First-principles data

* Ni2ScIn (Fm-3m): PET-OMat-S (machine-learned potential) cell volume V 246.6 Å³, number of atoms in the cell 16
* K4Sc2Si2O9 (C2): DFT-r2SCAN cell volume 600.4 Å³, number of atoms in the cell 34, volume per atom 17.66 Å³
* NH₄I phase IV: DFT-r2SCAN volume of the conventional unit cell 80.88 Å³, number of formula units Z 1
* Mg₂Cu₃In (Cmmm, orthorhombic): DFT-r2SCAN cell volume (12 atoms) 186.3 Å³